First-principles data

* half-Heusler MgCuSb: GGA-PBE unit-cell volume (Z = 4) 244.3 Å³